DFT results

DFT (r2SCAN) run on In₃CuLa₃Ge₂ (P6̄2m, hexagonal) finished: n(In 5s) per atom summed over filled states = 1.1, centroid of the occupied In 5s PDOS (EF = 0) = -5.57 eV, n(In 5p) per atom summed over filled states = 2.0, centroid of the occupied In 5p PDOS (EF = 0) = -2.73 eV, n(Ge 4s) per atom summed over filled states = 1.4, centroid of the occupied Ge 4s PDOS (EF = 0) = -8.29 eV
DFT (r2SCAN) run on Co5Ga3 (Cmmm) finished: n(Co 3d) per atom summed over filled states = 7.9, centroid of the occupied Co 3d PDOS (EF = 0) = -2.25 eV, n(Ga 4s) per atom summed over filled states = 1.1, centroid of the occupied Ga 4s PDOS (EF = 0) = -7.68 eV, n(Ga 4p) per atom summed over filled states = 2.5, centroid of the occupied Ga 4p PDOS (EF = 0) = -4.40 eV
DFT (r2SCAN) run on IrRhYSi₂ (I4̄m2, tetragonal) finished: n(Y 4d) per atom summed over filled states = 2.1, centroid of the occupied Y 4d PDOS (EF = 0) = -3.08 eV, n(Rh 4d) per atom summed over filled states = 8.4, centroid of the occupied Rh 4d PDOS (EF = 0) = -3.56 eV, n(Ir 5d) per atom summed over filled states = 8.1, centroid of the occupied Ir 5d PDOS (EF = 0) = -3.79 eV
DFT (r2SCAN) run on ZnTa₄C₂As (P6̄m2, hexagonal) finished: n(Ta 5d) per atom summed over filled states = 4.0, centroid of the occupied Ta 5d PDOS (EF = 0) = -3.72 eV, n(Zn 3d) per atom summed over filled states = 9.9, centroid of the occupied Zn 3d PDOS (EF = 0) = -7.12 eV, n(C 2p) per atom summed over filled states = 3.3, centroid of the occupied C 2p PDOS (EF = 0) = -5.29 eV
r²SCAN+rVV10 run on C₇H₇NO₃ (P1̄, triclinic) finished: n(N 2p) per atom summed over filled states = 3.5, mean energy of the filled nitrogen 2p states measured from the valence band edge = -5.84 eV
r²SCAN+rVV10 run on C32H32N2O4Zn (C2) finished: n(N 2p) per atom summed over filled states = 3.6, mean energy of the filled nitrogen 2p states measured from the valence band edge = -5.02 eV, n(H 1s) per atom summed over filled states = 0.7, mean energy of the filled hydrogen 1s states measured from the valence band edge = -6.06 eV, n(Zn 3d) per atom summed over filled states = 9.9, mean energy of the filled zinc 3d states measured from the valence band edge = -5.37 eV
DFT (r2SCAN) run on Ba2TaO3N (Immm) finished: n(Ba 5p) per atom summed over filled states = 5.9, mean energy of the filled barium 5p states measured from the valence band edge = -12.03 eV, n(Ta 5d) per atom summed over filled states = 2.5, mean energy of the filled tantalum 5d states measured from the valence band edge = -4.03 eV, n(O 2p) per atom summed over filled states = 5.1, mean energy of the filled oxygen 2p states measured from the valence band edge = -3.28 eV
DFT (r2SCAN) run on GaRhRuY₂ (Imm2, orthorhombic) finished: n(Y 4d) per atom summed over filled states = 1.9, centroid of the occupied Y 4d PDOS (EF = 0) = -2.28 eV, n(Ru 4d) per atom summed over filled states = 7.5, centroid of the occupied Ru 4d PDOS (EF = 0) = -1.89 eV, n(Rh 4d) per atom summed over filled states = 8.4, centroid of the occupied Rh 4d PDOS (EF = 0) = -2.45 eV
r²SCAN+U run on TlCu(SeO4)(OH) (P21/m) finished: n(H 1s) per atom summed over filled states = 0.3, mean energy of the filled hydrogen 1s states measured from the valence band edge = -6.04 eV, n(Se 4p) per atom summed over filled states = 1.4, mean energy of the filled selenium 4p states measured from the valence band edge = -5.66 eV, n(O 2p) per atom summed over filled states = 4.9, mean energy of the filled oxygen 2p states measured from the valence band edge = -2.85 eV
r²SCAN+rVV10 run on C₁₅H₁₆O₄S (P1̄, triclinic) finished: n(C 2p) per atom summed over filled states = 2.8, mean energy of the filled carbon 2p states measured from the valence band edge = -4.93 eV, n(H 1s) per atom summed over filled states = 0.7, mean energy of the filled hydrogen 1s states measured from the valence band edge = -5.50 eV, n(O 2p) per atom summed over filled states = 4.5, mean energy of the filled oxygen 2p states measured from the valence band edge = -4.52 eV
DFT (r2SCAN) run on Ga₄Zn₂Ag₃ (P3m1, trigonal) finished: n(Ga 4p) per atom summed over filled states = 2.2, centroid of the occupied Ga 4p PDOS (EF = 0) = -4.22 eV
DFT (r2SCAN) run on Sc4InC2S (P-6m2) finished: n(Sc 3d) per atom summed over filled states = 1.7, centroid of the occupied Sc 3d PDOS (EF = 0) = -2.46 eV, n(In 5s) per atom summed over filled states = 1.3, centroid of the occupied In 5s PDOS (EF = 0) = -4.79 eV, n(In 5p) per atom summed over filled states = 2.3, centroid of the occupied In 5p PDOS (EF = 0) = -1.74 eV